DFT results

Formula & Space group & Case & Functional & Result \\
\hline
MgHf2Zr & P4/mmm & - & DFT (r2SCAN) & Im ε_inter at ħω = 3 eV 14; Im ε_inter at ħω = 5 eV 6.2 \\
HfRhIrAl & No. 216 & - & DFT (r2SCAN) & n(Al 3p) per atom summed over filled states 2.2; barycentre of the filled part of the Al 3p band referenced to the Fermi energy -4.36 eV \\
2H-tantalum ditelluride & - & - & r²SCAN+rVV10 & Ta-site Vzz -20.1 ×10²¹ V/m²; ηQ(Ta) 0.00; absolute value of eQV_zz/h at the tantalum nucleus 1537 MHz; highest Ta NQR frequency 329 MHz; Te-site Vzz -11.1 ×10²¹ V/m²; ηQ(Te) 0.00 \\
ZnCd4S2Se3 & No. 160 & +1% biaxial strain in the (0001) plane & hybrid DFT (HSE06) & theoretical smallest direct gap 1.551 eV; energy relative to the unstrained structure 1.513 meV per atom; mean in-plane normal stress in the tension-positive convention 0.911 GPa \\